Calculated properties

crystal, space group, case, theory, remark, result
Fm-3m Pt(100) on C2/m Ga4GeO8(20-1), -, -, r²SCAN+rVV10, -, shortest distance across the interface 2.16 angstrom; interfacial dipole 0.103 eV
P21/c BaO2H2(001) on P-1 HfZrO4(101) [baddeleyite (-101)], -, -, r²SCAN+rVV10 with HSE06 band edges, -, valence band offset of BaO2H2 with respect to HfZrO4 0.22 eV; conduction band offset of BaO2H2 with respect to HfZrO4 1.33 eV
non-crystalline As22Se78, -, -, r²SCAN with HSE06's shift, a learned potential made the glass, refractive index at a wavelength of 1550 nm 2.746
RbPtPaSe3, Cmcm, -, r²SCAN+rVV10 shifted to the HSE06 gap, -, calculated absorption threshold measured from the band-gap energy 0.25 eV; direct optical absorption onset E_onset at 10 μm⁻¹ 2.10 eV; α_dir(589 nm) 10 per μm; ideal solar cell efficiency for a 0.5 μm thick absorber with direct absorption only 25.9 %
Y2PtSi, Amm2, -, r2SCAN, -, avg. Bader charge (Y) 1.69 e; avg. Bader charge (Pt) -2.03 e; avg. Bader charge (Si) -1.36 e
Sr6Y2Ga4O15, C2, "Li on Sr's site, site 2a at 0 0 0, in the growth that favours it most", r²SCAN with HSE06 band edges, further charges may be stable, formation energy in the +1 charge state with the Fermi level at the valence band maximum 2.03 eV; formation energy in the 0 charge state with the Fermi level at the valence band maximum 1.82 eV; formation energy in the -1 charge state with the Fermi level at the valence band maximum 3.15 eV
TiSnO4, I41md, Sb on Sn's site, r²SCAN with HSE06 band edges, -, unpaired-spin count for q = +1 0.00; unpaired-spin count for q = 0 1; unpaired-spin count for q = -1 0.00
NbSe5, Cmcm, -, r²SCAN+rVV10, -, "ε″ (interband, 3 eV) 5.9; ε″ (interband, 5 eV) 10"